According to DFT (r2SCAN), orthorhombic Ta2Au (Fmmm) has a unit cell volume of 210.7 Å³, a number of formula units Z of 4 and a volume per atom of 17.56 Å³.
According to MACE-MPA-0 (machine-learned potential), tetragonal Ni6InSn (P4/mmm) has a unit cell volume (8 atoms) of 103.8 Å³.
At the r²SCAN+rVV10 level, rhombohedral BaNiF6 (R-3) shows a unit cell volume (hexagonal axes, 24 atoms) of 308.2 Å³ and a volume per atom of 12.84 Å³.
At the DFT (LDA) level, tetragonal LiOH (P4/nmm) shows a unit cell volume of 47.71 Å³ and a number of formula units Z of 2.
At the hybrid DFT (HSE06) level, monoclinic Ga2Al2NSb3 (Cm) shows a unit cell volume (16 atoms) of 373.2 Å³.
At the r²SCAN+rVV10 level, triclinic Hg2AlSBr2 (P-1) shows a unit cell volume of 333.0 Å³ and a number of atoms in the cell of 12.
At the r²SCAN+rVV10 level, trigonal Hg3UF6 (P-31m) shows a unit cell volume (Z = 1) of 169.7 Å³ and a volume per atom of 16.97 Å³.
According to DFT (r2SCAN), tetragonal Ni5AuAl4 (P4/mmm) has a unit cell volume of 121.6 Å³ and a number of formula units Z of 1.
At the DFT (r2SCAN) level, rhombohedral ordered In0.5Al1.5O3 (R3) shows a unit cell volume (hexagonal axes) of 282.7 Å³ and a number of atoms in the cell of 30.
At the r²SCAN+D4+SOC level, tetragonal CsCaCl3 (P4/mbm) shows a unit cell volume of 313.1 Å³ and a number of formula units Z of 2.
According to DFT (r2SCAN), hexagonal Ta2NbN3 (P-62c) has a unit cell volume of 136.8 Å³ and a number of formula units Z of 2.
At the DFT-PBEsol level, cubic Ga4BiSb3 (P-43m) shows a unit cell volume (Z = 1) of 234.4 Å³ and a volume per atom of 29.29 Å³.
According to DFT-PBEsol, Ti2MnIr (P4/mmm) has a unit cell volume (4 atoms) of 54.19 Å³.
According to PET-OMat-S (machine-learned potential), orthorhombic MnFePt2Ni4 (C222) has a unit cell volume of 198.0 Å³, a number of atoms in the cell of 16 and a volume per atom of 12.38 Å³.
At the DFT-PBE level, orthorhombic TaWSi4 (Cmmm) shows a unit cell volume of 170.0 Å³ and a number of formula units Z of 2.
At the WC level, MgZn5Se3Te3 (P3m1) shows a unit cell volume of 320.4 Å³ and a number of atoms in the cell of 12.
According to DFT-PBEsol, hexagonal WN (P6_3/mmc) has a unit cell volume of 79.70 Å³ and a number of atoms in the cell of 8.
According to r²SCAN+rVV10, rhombohedral NaYSe2 (R-3m) has a unit cell volume (hexagonal axes) of 301.9 Å³ and a number of formula units Z of 3.
At the DFT-PBEsol level, tetragonal BaMg2AgSi (I4mm) shows a unit cell volume of 244.0 Å³ and a number of formula units Z of 2.
According to PET-MAD-S 1.6 (machine-learned potential), tetragonal NaAlO2 (P4_12_12) has a unit cell volume (16 atoms) of 198.9 Å³.
At the hybrid DFT (HSE06) level, ScZrRuCu (Imm2) shows a unit cell volume (8 atoms) of 136.1 Å³.
According to PET-OMat-S (machine-learned potential), rhombohedral Ca2LaFeO6 (R-3) has a unit cell volume (hexagonal axes) of 409.6 Å³, a number of atoms in the cell of 30 and a volume per atom of 13.65 Å³.
At the DFT-PBEsol level, orthorhombic InGa5P3As3 (Pmm2) shows a unit cell volume (12 atoms) of 266.6 Å³ and a volume per atom of 22.21 Å³.
According to DFT (LDA), B1 AlN has a unit cell volume (8 atoms) of 64.73 Å³ and a volume per atom of 8.091 Å³.